Simulation summary

CaLaY2Fe (P4/mmm); r2SCAN; average volume of calcium atoms by Bader partitioning: 21.7 Å^3; average volume of lanthanum atoms by Bader partitioning: 34.4 Å^3; average volume of yttrium atoms by Bader partitioning: 33.3 Å^3; average volume of iron atoms by Bader partitioning: 40.6 Å^3
Si42.86N57.14 glass, I dopant on a N site (IN); HSE06 (remark: this method missed its lab check in oxides; a learned potential made the glass; only 2 of 6 sites gave a value); standard deviation of the site distribution of vertical levels for the +1 to +2 transition, referenced to the valence band top: 0.14 eV; standard deviation of the site distribution of vertical levels for the +1 to 0 transition, referenced to the valence band top: 0.01 eV
tetragonal Np2 Rh2 Sn1 (P4/mbm); PBEsol; average DOS within approximately ±0.2 eV of the Fermi level: 2.737 states/eV per atom; spin polarization near E_F: 78.71 %; Voigt–Reuss–Hill shear modulus: 33.46 GPa; modulus of elasticity (Hill average): 92.89 GPa; elastic constant C11: 179.2 GPa; elastic constant C12: 114.5 GPa
NdPt5 (P6/mmm), (10-10) surface, ending in half a plane of NdPt over Pt; r2SCAN; direction-averaged surface stress (tensile positive): 0.6 N/m
tetragonal Ga1 Pd9 Sn2 (P4/mmm); r2SCAN; reflectivity at 450 nm: 63 %; reflectivity at 550 nm: 67 %; reflectivity at 633 nm: 67 %; reflectivity at 650 nm: 66 %
monoclinic Cd1 Ni1 O6 Pu1 (C2/c); HSE06; calculated energy band gap: 2.4 eV
Ti2Ta6V (C2/m); r2SCAN; Ta-projected spin moment magnitude from a calculation with spin-orbit coupling: 0.13 μB; V-projected spin moment magnitude from a calculation with spin-orbit coupling: 1.63 μB
CdC6O2N10H8 (P21/c); r2SCAN+rVV10; bulk modulus K: 13 GPa
NaScO2(0001)/tetragonal HfO2(101); r2SCAN+rVV10 with HSE06 band edges; VBO (NaScO2 − HfO2): 4.62 eV; CBO (NaScO2 − HfO2): 4.10 eV
tetragonal Cu1 Sc1 Si1 Te4 (I-4); PBEsol (remark: doubtful); ⟨ε_∞⟩: 10.60; long-wavelength index of refraction (isotropic average): 3.255
orthorhombic Pt1 Sr1 Zn2 (Pnma); r2SCAN; Fermi-level DOS projected onto Sr 4d orbitals (per eV per Sr atom): 0.46; Fermi-level DOS projected onto Pt 5d orbitals (per eV per Pt atom): 0.13; Fermi-level DOS projected onto Zn 3d orbitals (per eV per Zn atom): 0.007
tetragonal Pd1 V2 (P4/nmm), (100) face, 5.9 Å thick film; r2SCAN (remark: doubtful); average DOS within approximately ±0.2 eV of the Fermi level: 0.670 states/eV per atom; spin polarization near E_F: 42.22 %; largest on-site spin moment: 2.072 μB
NaMoO2 (I41/amd); r2SCAN+U; mass density: 5.60 g/cm^3; signed distance to the hull of all other phases (positive above): 115 meV atom⁻¹
rhombohedral Ag2 Bi1 Cl6 Rb1 (R3); HSE06; calculated energy band gap: 3.9 eV
defect-spinel aluminium sulfide, H interstitial (H_i), growth conditions most conducive to defect formation; r2SCAN with HSE06 band edges; formation energy at the VBM for charge state +1: -0.34 eV; formation energy at the VBM for charge state -1: 3.81 eV
Sr2LaWO6 (C2/m); r2SCAN+U; elastic modulus c46: -15.8 GPa
Co4NiPt3 (Cm); MACE-MPA-0 (machine-learned potential); bulk modulus K: 224 GPa
amorphous La2Si2O7, interstitial Al, mean over sites; HSE06 (remark: this method missed its lab check; a learned potential made the glass); vertical level position in the gap measured from E_V, charge change +2 to +3: 1.96 eV; unrelaxed charge transition level, energy below E_CBM, +2 → +3 in the +2 geometry: 3.93 eV; vertical level position in the gap measured from E_V, charge change +1 to +2: 0.80 eV; unrelaxed charge transition level, energy below E_CBM, +1 → +2 in the +1 geometry: 5.03 eV
orthorhombic Mo1 Ta1 Te4 (Pmn21); r2SCAN+rVV10; elastic modulus c11: 117 GPa; elastic modulus c12: 35.8 GPa; elastic modulus c13: 26.8 GPa; elastic modulus c22: 151 GPa; elastic modulus c23: 18.1 GPa; elastic modulus c33: 52.6 GPa
antifluorite diberyllium boride (Fm-3m); HSE06; bulk modulus K: 151 GPa [experiment: bulk modulus 124 GPa (298 K, adiabatic)]
RuIr (Pmma); r2SCAN; wavelength at the reflectance minimum: 650 nm; minimum reflectance of the dip: 63 %
triclinic potassium trifluorostannate(II) (P-1); r2SCAN; Sn–F nearest-neighbor distance: 2.02 angstrom; K–F nearest-neighbor distance: 2.59 angstrom
tetragonal Ge1 Hf1 Zn1 (I4/mmm); r2SCAN; small-sphere absorption in water over the 400–700 nm range: 11 μm²/μm³; small-sphere absorption in water over the 700–1350 nm range: 6.2 μm²/μm³
orthorhombic Sc2 Se1 Si1 (Cmcm); r2SCAN; ε_2 at 3 eV excluding the intraband (Drude) term: 10; ε_2 at 5 eV excluding the intraband (Drude) term: 9.0